Simulation summary

formula; space group; system; theory; remark; result; measured
ThAs; Fm-3m; -; r2SCAN; -; "resistivity rise at 300 K 0.35 % per K; resistivity at 77 K 3.3 μΩ cm; resistivity of 8nm wire along best of three axes at 300 K 27 μΩ cm; current weighted mean free path at 300 K 7.2 nm; Drude lifetime at 300 K 9.7 fs; electronic thermal conductivity by Wiedemann Franz at 300 K 42 W/(m K)"; -
Cs2KTl3Cl6; C2/m; -; r²SCAN+rVV10; -; mean electron effective mass 0.97 electron masses; -
CrPt3; I4/mmm; spins up-up-down-down; r2SCAN; -; "density of states within about 0.4 eV of the Fermi level 1.084 states/eV per atom; largest spin moment on one atom 2.823 μB; energy relative to the parallel start -66.51 meV per Cr atom"; CrPt3 (Pm-3m): ordered moment 2.22 μB (for Cr, 300 K, ordered alloy)
Cs4KPu3Cl12; Im-3m; -; r²SCAN+U; -; net magnetic moment 0.85 μB per atom; -
Hf3Mn3Ge2Si; P-62m; -; r2SCAN; -; "mean Bader basin volume (Hf) 14.6 Å³; mean Bader basin volume (Mn) 13.7 Å³; mean Bader basin volume (Ge) 21.4 Å³; mean Bader basin volume (Si) 18.1 Å³"; -
amorphous Al0.7B0.3O1.5–GaN interface; -; -; r²SCAN with hybrid band edges; "a learned potential made the glass; this method failed a lab check: barrier for electrons"; electron barrier 3.35 eV; -
Ca2Pt4InGe3; P-4m2; -; r2SCAN; -; "shear modulus 18.4 GPa; Young's modulus 52.3 GPa; Poisson ratio 0.42; density 10.2 g/cm³; hydrostatic bulk modulus 108 GPa; universal anisotropy index 6.2"; -
LaZrTiIr2; I-4m2; 193Ir Mössbauer spectrum; r2SCAN; -; isomer shift against Ir metal (Ir) 2.68 mm/s; -